Computed values

r2SCAN predicts that Cu$_{2}$CdSiTeS$_{3}$ (Cm) has a unit cell volume of 336.8 Å³ and a number of formula units Z of 2.
r2SCAN gives the niobium platinum germanide NbPtGe (Pnma) a unit cell volume (12 atoms) of 192.4 Å³.
PET-OMAD-S (machine-learned potential) gives the gallium aluminum nitride GaAl$_{2}$N$_{3}$ (I$\bar{4}$m2) a unit cell volume (Z = 2) of 129.4 Å³.
PBEsol predicts that WS$_{3}$ (tungsten trisulphide) (P2$_{1}$/c) has a unit cell volume (Z = 4) of 385.0 Å³ and a volume per atom of 24.06 Å³.